First-principles data

In7 Ni3 (space group Im-3m, #229) by Boltzmann equation in r2SCAN (remark: without scattering by electrons; metallic, and in good metals electrons carry most of the heat; the lattice part leaves out scattering by electrons, so may be too high) -> lattice thermal conductivity anisotropy ratio κ_max/κ_min at 300 K (BTE, r2SCAN) 1.00, lattice thermal conductivity along the least conductive direction at 300 K (BTE, r2SCAN) 1.75 W/m·K, isotropic average of the lattice thermal conductivity at 300 K at the r2SCAN level 1.75 W/m·K